First-principles data

DFT-r2SCAN gives La₃Ir₄Sn₄ (I-43m, #217) an αs (opaque sample) of 48 %, a fraction of daylight transmitted by a 10-nm-thick film of 21 % and an interband ε2 averaged over 800–2500 nm of 21.
DFT-r2SCAN gives LaEuCoH6 (F-43m) an αs (opaque sample) of 73 %, a fraction of daylight transmitted by a 10-nm-thick film of 56 % and an interband ε2 averaged over 800–2500 nm of 7.8.
DFT-r2SCAN gives Ti₂FeGa₂ (I4₁/amd, #141) an αs (opaque sample) of 43 %, a fraction of daylight transmitted by a 10-nm-thick film of 19 %, a width of the energy range where the principal components of Re ε differ in sign of 0.00 eV and an interband ε2 averaged over 800–2500 nm of 37.